Calculated properties

With HSE, we obtain for Ba₂OSnSr (#123) a unit cell volume (5 atoms) of 154.5 Å³ and a volume per atom of 30.90 Å³.
With PET-OMAD-S (machine-learned potential), we obtain for As₂Pt₂Sr (#14) a cell volume V (20 atoms) of 392.4 Å³.
Calculations on Cd₄S₇Sn₃ (#44) with PET-OMAD-S (machine-learned potential) yield a cell volume V (Z = 2) of 597.0 Å³ and a volume per atom of 21.32 Å³.
Calculations on As₃Ga₂In (#44) with SevenNet-l3i5 (machine-learned potential) yield a unit cell volume (12 atoms) of 307.9 Å³ and a volume per atom of 25.65 Å³.
With r²SCAN, we obtain for As₆Ir₇Mg₄ (#229) a cell volume (Z = 2) of 533.8 Å³.
With HSE, we obtain for orthorhombic germanium(IV) sulfide (#43) (remark: it relaxed far from the starting structure) a conventional cell volume (Z = 24) of 2078 Å³ and a volume per atom of 28.86 Å³.
With PET-OMat-S (machine-learned potential), we obtain for CsZnCuSe2 (Cmme) a conventional cell volume (20 atoms) of 575.0 Å³ and a volume per atom of 28.75 Å³.
Calculations on Cu2ZnTe3 (Imm2) with r2SCAN+rVV10 yield a cell volume of 307.2 Å³ and a number of atoms in the cell of 12.